Calculated properties

trigonal GaAl2N2P [P3m1, #156], -2.25% uniaxial strain along [11-20] / r2SCAN meta-GGA / average DOS within approximately ±0.2 eV of the Fermi level: 0.065 states/eV per atom / strain energy Es: 4.012 meV atom⁻¹ / uniaxial normal stress (compression negative): -4.333 GPa
tetragonal SrScRu2Ge2 [P4mm, #99] / r2SCAN meta-GGA / average DOS within approximately ±0.2 eV of the Fermi level: 0.513 states/eV per atom / Drude plasma energy ħω_p averaged over directions: 2.509 eV / basal-plane Drude plasma energy ħω_p: 2.609 eV / ħω_p,c: 2.296 eV / ρ × λ (directional average): 25.45 10⁻¹⁶ Ω m² / ρλ figure of merit for basal-plane transport: 23.45 10⁻¹⁶ Ω m²